DFT results

We ran DFT-r2SCAN on monoclinic CrRu5 (space group Cm) and found that its volume of the unit cell is 160.7 Å³ and its number of atoms in the cell is 12. When orthorhombic CuI (space group Cmcm) is calculated with DFT-r2SCAN, the volume of the unit cell is 201.9 Å³ and the number of atoms in the cell is 8. We ran DFT-PBEsol on rhombohedral Mg2CdZn5Se8 (space group R3m) and found that its volume of the unit cell (hexagonal axes) is 1178 Å³ and its number of formula units Z is 3. When orthorhombic Sc2AlN3 (space group Immm) is calculated with DFT-PBE, the volume of the unit cell is 126.9 Å³ and the number of formula units Z is 2. When HgBeSe2 (space group I-42d) is calculated with DFT-r2SCAN, the volume of the unit cell (16 atoms) is 357.8 Å³. When ScHO (space group F-43m) is calculated with DFT-HSE06, the volume of the unit cell is 116.6 Å³ and the number of formula units Z is 4. When RbIClF (space group Cm) is calculated with r2SCAN+rVV10, the volume of the unit cell (Z = 2) is 251.7 Å³ and the volume per atom is 31.46 Å³. We ran DFT-r2SCAN on orthorhombic Y3Co3Ge (space group Cmcm) and found that its volume of the unit cell (Z = 4) is 515.9 Å³. When cubic perovskite BaMoO3 (space group Pm-3m) is calculated with DFT-r2SCAN, the volume of the unit cell is 66.65 Å³ and the number of formula units Z is 1. We ran DFT-PBE on orthorhombic HAlO2 (space group Pmn2_1) and found that its volume of the unit cell (8 atoms) is 57.94 Å³. We ran rev-vdW-DF2 on PtHg (space group P4/mmm) and found that its volume of the unit cell (Z = 1) is 35.42 Å³. We ran MACE-MPA-0 (machine-learned potential) on tetragonal Ga2TaNbO8 (space group I-42d) and found that its volume of the unit cell (48 atoms) is 605.7 Å³. When triclinic Li3VTe2O9 (space group P-1) is calculated with r2SCAN+U, the volume of the unit cell is 374.7 Å³ and the number of atoms in the cell is 30. When Li2ZnF4 (space group Imma) is calculated with DFT-r2SCAN, the volume of the unit cell is 288.4 Å³ and the number of atoms in the cell is 28. We ran r2SCAN+rVV10 on tetragonal BaCu8As4 (space group I4/m) and found that its volume of the unit cell (Z = 2) is 421.5 Å³. We ran DFT-r2SCAN on rhombohedral Nd2(CN2)3 (space group R-3c) and found that its volume of the unit cell (hexagonal axes, 66 atoms) is 1209 Å³.